Simulation summary

CsLi2As (Pmmn); r2SCAN+rVV10; total magnetic moment 0.00 μB per formula unit
Co₂FeMnN (P4/mmm, No. 123); r2SCAN+rVV10 (remark: another spin order may be lower); magnetic moment 9.40 μB per formula unit
Au₅Na₂Sn₃ (P-4m2, No. 115); r2SCAN; magnetic moment per formula unit 0.00 μB
AlCuMg₂S₄ (Pmn2₁, No. 31); r2SCAN; net moment per formula unit 0.00 μB